NaHF (C2/m, #12) was studied in PBEsol+D4, where its volume of the conventional unit cell equals 147.1 Å³ and its number of atoms in the cell equals 12. Ga3AlNAs3 (Pmm2) was studied in GFN1-xTB (tight binding), where its volume of the conventional unit cell (Z = 1) equals 160.2 Å³ and its volume per atom equals 20.02 Å³. Ba2ZnSeO6 (Fm-3m, #225) was studied in MACE-MPA-0+D3(BJ) (machine-learned potential), where its volume of the conventional unit cell equals 520.8 Å³, its number of atoms in the cell equals 40 and its volume per atom equals 13.02 Å³. Within MACE-MPA-0 (machine-learned potential), Ti4Co3Pd (C2/m) is found to have a volume of the conventional unit cell of 223.5 Å³ and a number of formula units Z of 2. RhAl3 (P4/mmm, #123) was studied in MACE-MPA-0 (machine-learned potential), where its volume of the conventional unit cell equals 60.82 Å³, its number of atoms in the cell equals 4 and its volume per atom equals 15.20 Å³. Within r2SCAN, monoclinic NaOH is found to have a volume of the conventional unit cell of 61.85 Å³ and a number of formula units Z of 2. MgOs3B4 (Cmcm, #63) was studied in PBE, where its volume of the conventional unit cell (32 atoms) equals 340.5 Å³. LuYSb2 (R-3m) was studied in r²SCAN+rVV10, where its volume of the conventional unit cell (hexagonal axes) equals 343.0 Å³ and its number of formula units Z equals 3. Within EAM (force field), Zr5Co (P4/mmm, #123) is found to have a volume of the conventional unit cell (Z = 1) of 124.5 Å³ and a volume per atom of 20.74 Å³. Within r2SCAN, LaGeAl3 (I4mm) is found to have a volume of the conventional unit cell of 207.1 Å³ and a number of atoms in the cell of 10. Within r2SCAN, ZnCdTe2 (P-4m2, #115) is found to have a volume of the conventional unit cell (4 atoms) of 126.1 Å³. Within r²SCAN+rVV10, Sr3LaP3 (P213, #198) is found to have a volume of the conventional unit cell (28 atoms) of 773.6 Å³ and a volume per atom of 27.63 Å³. BaSc2Zr3C5 (C2/m, #12) was studied in r2SCAN, where its volume of the conventional unit cell (44 atoms) equals 824.1 Å³ and its volume per atom equals 18.73 Å³. ZrTiAg8 (C2/m, #12) was studied in PBEsol, where its volume of the conventional unit cell (20 atoms) equals 339.6 Å³. Within PBEsol, CsNa4H5 (C2/m, #12) is found to have a volume of the conventional unit cell (20 atoms) of 359.1 Å³. Within vdW-DF-C09, CdCrO2 (P4/mmm, #123) (remark: not the ground state) is found to have a volume of the conventional unit cell (Z = 1) of 47.53 Å³. In7SnPb (P312, #149) was studied in OFR2, where its volume of the conventional unit cell equals 236.7 Å³, its number of atoms in the cell equals 9 and its volume per atom equals 26.30 Å³. Within r2SCAN, HfAl3Si (Pbcm, #57) is found to have a volume of the conventional unit cell of 337.6 Å³ and a number of atoms in the cell of 20. GaTaGe2 (P63mc, #186) was studied in r2SCAN, where its volume of the conventional unit cell (Z = 2) equals 153.7 Å³. Within r²SCAN+U, LiSrLa3FeO8 (Amm2, #38) is found to have a volume of the conventional unit cell (Z = 2) of 367.1 Å³. SnSSe (R3m, #160) was studied in PBE+D3(BJ), where its volume of the conventional unit cell (hexagonal axes, Z = 3) equals 203.4 Å³. Ni2Pt (Immm) was studied in r2SCAN, where its volume of the conventional unit cell equals 73.86 Å³ and its number of formula units Z equals 2. Within optB86b-vdW, MnTe (I-4m2) is found to have a volume of the conventional unit cell (4 atoms) of 118.7 Å³ and a volume per atom of 29.67 Å³. Within r2SCAN, Nd2MgAg2 (P4/mbm) is found to have a volume of the conventional unit cell (10 atoms) of 262.4 Å³ and a volume per atom of 26.24 Å³. molybdomenite (PbSeO3) was studied in r²SCAN+rVV10, where its volume of the conventional unit cell (10 atoms) equals 155.4 Å³. Within r2SCAN, BaAgO2 (P4/mmm) is found to have a volume of the conventional unit cell (Z = 1) of 66.96 Å³. Li3Mo4O8 (P2, #3) was studied in r²SCAN+U, where its volume of the conventional unit cell equals 164.2 Å³, its number of formula units Z equals 1 and its volume per atom equals 10.95 Å³. Within r2SCAN, AuLiGa (F-43m, #216) is found to have a volume of the conventional unit cell (12 atoms) of 220.0 Å³ and a volume per atom of 18.33 Å³. NaPbInF6 (P42nm, #102) was studied in r2SCAN, where its volume of the conventional unit cell (Z = 2) equals 294.5 Å³ and its volume per atom equals 16.36 Å³. Sr3CaHf4O12 (Pm) was studied in HSE06, where its volume of the conventional unit cell equals 268.6 Å³ and its number of formula units Z equals 1. AlBNP (Pmm2, #25) was studied in HSE06, where its volume of the conventional unit cell equals 44.18 Å³ and its number of atoms in the cell equals 4. h-LiMnBO3 was studied in r²SCAN+U, where its volume of the conventional unit cell (18 atoms) equals 181.1 Å³.